DFT results

According to r²SCAN, Ag6F5 (C2/m) has an average partial charge on silver by Bader partitioning of 0.61 e and an average partial charge on fluorine by Bader partitioning of -0.74 e.
According to r²SCAN, Y6SnAs2S3 (C2/m) has an Y 4d contribution to N(EF) in states per eV per Y atom of 0.47, a Sn 5s contribution to N(EF) in states per eV per Sn atom of 0.003, a Sn 5p contribution to N(EF) in states per eV per Sn atom of 0.34, an As 4s contribution to N(EF) in states per eV per As atom of 0.003, an As 4p contribution to N(EF) in states per eV per As atom of 0.074 and a S 3p contribution to N(EF) in states per eV per S atom of 0.064.
According to r²SCAN, Mg3In6Ga2 (I4/mmm) has an average partial charge on magnesium by Bader partitioning of 1.48 e, an average partial charge on indium by Bader partitioning of -0.43 e and an average partial charge on gallium by Bader partitioning of -0.94 e.
At the TM level, YCoIn5 (P4/mmm) shows a cell volume per atom of 21.4 A^3/atom.
According to HSE06, the point defect Al_i (q = 0) in Al4NAs3 (C2) (48-atom supercell, referenced to the pure elements) (remark: doubtful: it includes the strain energy of another functional's geometry) has a formation energy of 0.03 eV.
According to r²SCAN, Sc2ZrNiAu2Al3 (Amm2) has an average partial charge on scandium by Bader partitioning of 1.62 e, an average partial charge on zirconium by Bader partitioning of 1.60 e, an average partial charge on nickel by Bader partitioning of -3.14 e, an average partial charge on gold by Bader partitioning of -2.64 e and an average partial charge on aluminum by Bader partitioning of 1.19 e.
According to HSE06, BiInO3 (Pna21) (+1% biaxial strain in the (010) plane) has a lowest zone-center optical phonon frequency (negative if imaginary) of 27.56 cm-1.
According to r²SCAN, RbKAs2O6 (C2/c) has an EFG tensor eigenvalue Vzz for Rb of -2.83 ×10²¹ V/m², an electric field gradient asymmetry η at the rubidium nucleus of 0.46, a modulus of the rubidium nuclear quadrupole coupling e²Qq/h of 9.13 MHz, a frequency of the uppermost Rb NQR line of 4.72 MHz, an EFG tensor eigenvalue Vzz for K of 0.74 ×10²¹ V/m² and an electric field gradient asymmetry η at the potassium nucleus of 0.15.
At the r²SCAN level, TiAgCu4 (F-43m) shows a ρ(300 K) of 55.2 μΩ-cm.
According to r2SCAN with HSE06 band edges, the AuPb2/4H-SiC(000-1) metal-semiconductor junction (remark: this method failed its lab check) has a Schottky barrier to the conduction band of 1.52 eV and a Schottky barrier to the valence band of 1.61 eV.
According to r²SCAN, Ca2PdPt4Sb3 (P-4m2) has a cell volume per atom of 21.4 A^3/atom.
According to HSE06, the N_O–H_i pair in rutile germanium dioxide (P42/mnm) (remark: N_O–H_i(+6) can rearrange into a lower defect; N_O–H_i(+6) may not be converged; the host may rearrange around N_O–H_i(+6)) has a spin magnetic moment in the +6 charge state of 0 μ_B.
According to r²SCAN, Ba8IrPtAu2 (P2/m) has an average partial charge on barium by Bader partitioning of 0.93 e, an average partial charge on iridium by Bader partitioning of -2.16 e, an average partial charge on platinum by Bader partitioning of -1.91 e and an average partial charge on gold by Bader partitioning of -1.67 e.
At the r²SCAN level, HfRuSn (P-62m) shows a volume-normalized absorption cross section of a small nanosphere in water (400–700 nm) of 7.6 μm²/μm³ and a volume-normalized absorption cross section of a small nanosphere in water (700–1350 nm) of 2.4 μm²/μm³.
At the r2SCAN+U level, Ni3O4 (Cmmm) (gap: own, wavelength: 589, thickness: 500) shows a calculated energy of the absorption threshold above the fundamental gap of 0.49 eV, a calculated Kane energy at the minimum direct band gap of 0.00 eV, a refractive index n (λ = 589 nm) of 3.35 and a birefringence Δn at 589 nm of 0.746.
At the HSE06 level, C9H13NO3 (P-1) shows a calculated Eg (direct) of 6.03 eV and a calculated SOC-corrected band gap of 5.97 eV.
At the HSE06 level, Ga3As2Sb (Immm) shows a cell volume per atom of 20.5 A^3/atom.
At the r²SCAN level, Rb3K2ReO6 (C2/m) shows an average partial charge on rubidium by Bader partitioning of 0.84 e, an average partial charge on potassium by Bader partitioning of 0.84 e, an average partial charge on rhenium by Bader partitioning of 3.07 e and an average partial charge on oxygen by Bader partitioning of -1.21 e.
At the r2SCAN+rVV10 level, amorphous AlBOx (Al:B = 74:26) (remark: a learned potential made the glass) shows a mass density of 2.928 g cm⁻³, a modulus of elasticity of 144.699 GPa, an average cation coordination number of 4.262, a mean bond distance of 1.731 angstrom and a ΔEf of -3.033 eV atom⁻¹.
At the r²SCAN level, Sc5O5N (C2/m) shows a stiffness matrix element C44 of 95.4 GPa, a stiffness matrix element C55 of 125 GPa, a stiffness matrix element C66 of 107 GPa, a stiffness matrix element C15 of -13.0 GPa, a stiffness matrix element C25 of 9.1 GPa and a stiffness matrix element C35 of 19.9 GPa.
At the r²SCAN level, MgHf2Au3 (P4/mmm) (at 10 GPa) shows a lattice parameter a of 3.077 angstrom, a c-axis length of 11.00 angstrom, a ρ of 15.49 g cm⁻³, an average distance from each atom to its closest neighbor of 2.822 angstrom, a shortest Au–neighbor distance in the first coordination shell of 2.754 angstrom and a longest Au bond length in the first coordination shell of 3.077 angstrom.
At the r2SCAN+U level, SrCa7Mn8O23 (Pm) shows a ΔEf of -2.54 eV atom⁻¹.
At the r2SCAN+rVV10 level, C4H3KN2O2S (P2/c) shows a stiffness matrix element C11 of 84.0 GPa, a stiffness matrix element C12 of 14.2 GPa, a stiffness matrix element C13 of 18.4 GPa, a stiffness matrix element C22 of 26.9 GPa, a stiffness matrix element C23 of 16.8 GPa and a stiffness matrix element C33 of 46.7 GPa.
According to HSE06, interstitial H in MgSn2O3 (Pnma) has a (+1/-1) charge transition level above the VBM of 1.12 eV and a (+1/-1) charge transition level below the CBM of 0.51 eV.